1. Mg2MnMoO6 (P1): r2SCAN+U electron band mass 1.70 m_e